Crystal, Symmetry, Case, Method, Remark, Highest-frequency Γ mode without LO–TO splitting [cm^-1]
PbIn2CaBr6, "R3, no. 146", -1.5% [0001] uniaxial strain, PBEsol, without LO-TO splitting, 181
Pt2CoCr, "P4/mmm, no. 123", -, r2SCAN, without LO-TO splitting, 251